DFT results

* SrZnSb2 in P4/nmm: r2SCAN+rVV10 absorption of a small sphere in water (400 to 700 nm) 8.5 μm²/μm³, absorption of a small sphere in water (700 to 1350 nm) 11 μm²/μm³
* Pd4Au4Bi in I4/mmm: r²SCAN absorption of a small sphere in water (400 to 700 nm) 18 μm²/μm³, absorption of a small sphere in water (700 to 1350 nm) 4.2 μm²/μm³
* Zr5RuCu4 in P4/mmm: r²SCAN absorption of a small sphere in water (400 to 700 nm) 18 μm²/μm³, absorption of a small sphere in water (700 to 1350 nm) 5.9 μm²/μm³
* NiCu3Ga in Cmcm: r²SCAN absorption of a small sphere in water (400 to 700 nm) 19 μm²/μm³, absorption of a small sphere in water (700 to 1350 nm) 4.3 μm²/μm³
* Mg3Ga4Al4 in Immm: r²SCAN absorption of a small sphere in water (400 to 700 nm) 6.7 μm²/μm³, absorption of a small sphere in water (700 to 1350 nm) 3.1 μm²/μm³
* V2WRu in P4/mmm: r²SCAN absorption of a small sphere in water (400 to 700 nm) 8.8 μm²/μm³, absorption of a small sphere in water (700 to 1350 nm) 3.2 μm²/μm³
* SrCu4Si2 in I4/mcm: r²SCAN absorption of a small sphere in water (400 to 700 nm) 15 μm²/μm³, absorption of a small sphere in water (700 to 1350 nm) 10 μm²/μm³
* Nb6InAl in Pm-3: r²SCAN absorption of a small sphere in water (400 to 700 nm) 12 μm²/μm³, absorption of a small sphere in water (700 to 1350 nm) 4.6 μm²/μm³
* Pd4AuSb in C2/m: r²SCAN absorption of a small sphere in water (400 to 700 nm) 20 μm²/μm³, absorption of a small sphere in water (700 to 1350 nm) 4.3 μm²/μm³
* Ba2AgZn3 in Cm: r²SCAN absorption of a small sphere in water (400 to 700 nm) 22 μm²/μm³, absorption of a small sphere in water (700 to 1350 nm) 6.4 μm²/μm³
* BaSrCa2Rh in P4/mmm: r²SCAN absorption of a small sphere in water (400 to 700 nm) 32 μm²/μm³, absorption of a small sphere in water (700 to 1350 nm) 9.1 μm²/μm³
* HfZr2CoCu2Al3 in Amm2: r²SCAN absorption of a small sphere in water (400 to 700 nm) 14 μm²/μm³, absorption of a small sphere in water (700 to 1350 nm) 5.1 μm²/μm³
* Rb4CePa3S12 in Im-3m: r2SCAN+rVV10 absorption of a small sphere in water (400 to 700 nm) 9.5 μm²/μm³, absorption of a small sphere in water (700 to 1350 nm) 2.5 μm²/μm³
* Ti4Fe3Ni in Pmmm: r²SCAN absorption of a small sphere in water (400 to 700 nm) 11 μm²/μm³, absorption of a small sphere in water (700 to 1350 nm) 5.0 μm²/μm³
* tetragonal Mo2B in I4/mcm: r²SCAN absorption of a small sphere in water (400 to 700 nm) 9.9 μm²/μm³, absorption of a small sphere in water (700 to 1350 nm) 4.9 μm²/μm³
* Ni7InGe2 in I4/mmm: r²SCAN absorption of a small sphere in water (400 to 700 nm) 21 μm²/μm³, absorption of a small sphere in water (700 to 1350 nm) 4.5 μm²/μm³